We ran DFT (r2SCAN) on CsCl-type GdAl and found that its magnetic moment is 0.00 μB per atom.